La$_{2}$AsTe in #166 by LDA -> wavenumber of the lowest-lying optical phonon at the Brillouin zone centre (negative if imaginary) 104.6 cm^-1
Na2EuF6 in Amm2 by r²SCAN -> E$_{f}$ -3.08 eV atom⁻¹